r2SCAN meta-GGA predicts that monoclinic CaLaRhGe$_2$ (No. 12) has a formation energy relative to the convex hull of 103 meV/atom, a cohesive energy per atom of 4.66 eV/atom, a density of states at the Fermi energy of 0.34 per eV per atom, a bare Sommerfeld coefficient of 4.00 mJ/(mol K²) and a mass per unit volume of 6.08 g/cc.